DFT results

| formula | symmetry | theory | remark | result |
|---|---|---|---|---|
| RuCuCo | Pmm2 | LDA | another spin order may be lower | net moment 1.50 μB/formula unit |
| Na2ThTeO6 | P21 | r²SCAN | - | total spin moment per formula unit 0.00 μB |
| MoVS4 | #187 | r²SCAN | - | magnetic moment 0.95 μB per formula unit |
| oxammite ((NH4)2C2O4·H2O) | - | r2SCAN+rVV10 | - | net magnetic moment 0.00 μB per formula unit |
| NdCuAl3 | #107 | PBEsol+U+SOC | other calculations of this phase find no net moment | net moment 3.04 μB/formula unit |
| LuCo2Ni | P4/mmm | PBEsol+SOC | another spin order may be lower | net magnetic moment 2.53 μB per formula unit |
| LiCuWO4 | #148 | r2SCAN+U | - | magnetic moment 0.00 μB/formula unit |
| Th8GeSi7 | #8 | r²SCAN | - | total spin moment 0.00 μB/formula unit |
| HgGeMoBr6 | P4/nmm | r2SCAN+rVV10 | - | total spin moment 0.00 μB per formula unit |
| CrAs | #194 | r²SCAN | - | magnetic moment 0.00 μB/formula unit |
| Co3Cu5 | #47 | r²SCAN | the magnetic order is undecided | total magnetic moment 0.00 μB per formula unit |
| Y2AlGe2 | #127 | GGA-PBE | - | net magnetic moment 0.00 μB/formula unit |
| Mn2RhAuSb2 | #115 | LDA | another spin order may be lower | net magnetic moment 8.00 μB per formula unit |
| PrInSe2 | #38 | r²SCAN | another spin order may be lower | M_tot 2.19 μB per formula unit |
| PtAg2S | #63 | r²SCAN | - | net moment 0.00 μB/formula unit |
| Be27S26 | #216 | r²SCAN | - | net magnetic moment 0.00 μB/formula unit |
| NiSO4·H2O | #15 | RPBE | in its own antiferromagnetic order | net moment 0.00 μB/formula unit |
| Al2BC | #156 | r²SCAN | - | net magnetic moment 0.00 μB/formula unit |
| CaPbTi2O6 | #38 | r²SCAN | - | net moment 0.00 μB/formula unit |
| TlF | P63/mmc | r2SCANh | - | magnetic moment 0.00 μB per formula unit |
| Cr5Al6 | #71 | r²SCAN | not the ground state | total spin moment 14.27 μB per formula unit |
| MgCo7 | Fm-3m | r²SCAN | - | magnetic moment 11.98 μB/formula unit |
| BaCdO2 | #152 | r2SCAN+U | - | net moment per formula unit 0.00 μB |
| BaInGaH2 | #156 | r²SCAN | - | magnetic moment per formula unit 0.00 μB |
| FeNiAs | #129 | r²SCAN | - | total magnetic moment per formula unit 2.68 μB |
| VZnGa2 | #123 | HSE | another spin order may be lower | magnetic moment per formula unit 1.61 μB |
| Fe2GeN3 | Cmc21 | r²SCAN | - | magnetic moment per formula unit 0.00 μB |
| Ti4Ni3Pd | #38 | r²SCAN | the magnetic order is undecided | magnetic moment per formula unit 0.00 μB |
| Cs2ZnGeS4 | #5 | r²SCAN | - | magnetic moment 0.00 μB/formula unit |
| BiCuS2 | Pnma | GGA-PBE | - | total magnetic moment per formula unit 0.00 μB |
| Y6VO12 | #148 | r²SCAN | - | magnetic moment 1.00 μB per formula unit |
| D022 TaPt3 | - | r2SCAN+rVV10 | - | net magnetisation per formula unit 0.00 μB |